Computed values

Formula  Space group  System  Theory  Remark  Result
B2AsP  I-42d, #122  -  r2SCAN  -  optical permittivity ε_opt 9.12; vibrational part of the static dielectric constant 0.08; refr. index 3.02; birefringence magnitude 0.006; electronic zero-frequency reflectivity R(0) 0.253; electronic polarizability 8.80 Å³ per formula unit
Ta2CrRu  P4/mmm  -  RPA@r2SCAN  -  formation energy -0.31 eV atom⁻¹
Cs3Tb3PuS8  R-3m, #166  -  r2SCAN+rVV10  -  mean atoms-in-molecules (AIM) charge on Cs 0.81 e; mean atoms-in-molecules (AIM) charge on Tb 1.96 e; mean atoms-in-molecules (AIM) charge on Pu 1.98 e; mean atoms-in-molecules (AIM) charge on S -1.29 e
C14 Laves phase ErOs2  -  -  r2SCAN  -  absorption cross section per particle volume (C_abs/V) for a small sphere immersed in water, 400 to 700 nm 11 μm²/μm³; absorption cross section per particle volume (C_abs/V) for a small sphere immersed in water, 700 to 1350 nm 3.7 μm²/μm³
Cu2MgIn2S5  Cm  -  r2SCAN  -  average on-site force constant of Cu 53 N/m; average on-site force constant of Mg 113 N/m; average on-site force constant of In 155 N/m; average on-site force constant of S 139 N/m
Ga7AlSe7S  P3m1  neutral Ga-on-Se antisite (site 6 of 7), 48-atom cell  r2SCAN+D3(BJ)  -  mean outward relaxation of the nearest neighbours around the defect 0.283 angstrom; maximum host-atom displacement Δr_max 0.611 angstrom
Ca3Ag6In5  Immm, #71  (0 3 1) facet  r2SCAN  perhaps lowered by a distortion  γ_surf 0.77 J m-2
ferroelectric orthorhombic HfO2  -  complex formed by Hf-site La and Hf-site Si (La_{Hf}–Si_{Hf})  r2SCAN  the host may rearrange around La_Hf–Si_Hf(+1); the host may rearrange around La_Hf–Si_Hf(+2)  double donor level (2+/1+) above Ev -0.21 eV